First-principles data

[PBE force theorem] L21 TiMnCo2, transition: Curie: paramagnetic Curie temperature θ_p (force theorem) = 1000 K, force-theorem magnon bandwidth = 708 meV, force-theorem spin wave stiffness coefficient = 477 meV Å²
[PBE force theorem] LaMnSi (P4/nmm), transition: Néel: paramagnetic Curie temperature θ_p (force theorem) = -388 K
[PBE force theorem] Rb2NiMnCl6 (P4/mmm), transition: Néel: paramagnetic Curie temperature θ_p (force theorem) = -506 K, force-theorem magnon bandwidth = 293 meV, spin-wave velocity (magnetic force theorem) = 41.7 km s⁻¹